Computed values

formula; space group; functional; imaginary dielectric function ε2 (interband only) at 0.5 eV; imaginary dielectric function ε2 (interband only) at 0.75 eV; imaginary dielectric function ε2 (interband only) at 1 eV; imaginary dielectric function ε2 (interband only) at 1.25 eV; imaginary dielectric function ε2 (interband only) at 1.5 eV; imaginary dielectric function ε2 (interband only) at 2 eV
hexagonal ILa2Ni2; P-6m2, #187; r²SCAN+rVV10; 27; 12; 23; 31; 15; 11